First-principles data

r2SCAN meta-GGA gives Hg3Ce (space group P63/mmc) a mean Bader atomic volume of cerium of 21.9 Å³ and a mean Bader atomic volume of mercury of 26.5 Å³.

r²SCAN+U gives Cr(SO4)F (space group P-1) a mean Bader atomic volume of chromium of 7.6 Å³, a mean Bader atomic volume of sulfur of 3.3 Å³, a mean Bader atomic volume of oxygen of 14.4 Å³ and a mean Bader atomic volume of fluorine of 13.2 Å³.

r2SCAN meta-GGA gives NiRu2Ga3 (space group Cmmm) a mean Bader atomic volume of nickel of 12.3 Å³, a mean Bader atomic volume of ruthenium of 16.3 Å³ and a mean Bader atomic volume of gallium of 11.1 Å³.

r²SCAN+rVV10 predicts that BiSbTe2 (space group P3m1) has a mean Bader atomic volume of bismuth of 30.1 Å³, a mean Bader atomic volume of antimony of 29.6 Å³ and a mean Bader atomic volume of tellurium of 38.9 Å³.

r2SCAN meta-GGA gives Ag7Pd2Ca3 (space group R-3m) a mean Bader atomic volume of calcium of 15.1 Å³, a mean Bader atomic volume of palladium of 21.4 Å³ and a mean Bader atomic volume of silver of 22.6 Å³.

r2SCAN meta-GGA gives TaPd6Pt (space group I4/mmm) a mean Bader atomic volume of tantalum of 12.2 Å³, a mean Bader atomic volume of palladium of 15.3 Å³ and a mean Bader atomic volume of platinum of 17.2 Å³.

r2SCAN meta-GGA gives Ag7Cr (space group Fm-3m) a mean Bader atomic volume of chromium of 13.5 Å³ and a mean Bader atomic volume of silver of 17.7 Å³.

r2SCAN meta-GGA predicts that La7Pd17P12 (space group C2/m) has a mean Bader atomic volume of lanthanum of 20.3 Å³, a mean Bader atomic volume of palladium of 17.3 Å³ and a mean Bader atomic volume of phosphorus of 17.2 Å³.

r2SCAN meta-GGA predicts that SnHg3H4 (space group P-1) has a mean Bader atomic volume of mercury of 31.5 Å³, a mean Bader atomic volume of tin of 27.1 Å³ and a mean Bader atomic volume of hydrogen of 8.0 Å³.

r2SCAN meta-GGA gives ZnPt3Ca2Ge4 (space group P-4m2) a mean Bader atomic volume of calcium of 13.7 Å³, a mean Bader atomic volume of platinum of 25.1 Å³, a mean Bader atomic volume of zinc of 15.2 Å³ and a mean Bader atomic volume of germanium of 17.6 Å³.

r²SCAN+rVV10 predicts that Nb2TiSe4S2 (space group R3m) has a mean Bader atomic volume of titanium of 9.4 Å³, a mean Bader atomic volume of niobium of 13.7 Å³, a mean Bader atomic volume of selenium of 26.4 Å³ and a mean Bader atomic volume of sulfur of 25.7 Å³.

r2SCAN meta-GGA gives RhTi3S6 (space group R-3) a mean Bader atomic volume of rhodium of 14.3 Å³, a mean Bader atomic volume of titanium of 8.9 Å³ and a mean Bader atomic volume of sulfur of 21.9 Å³.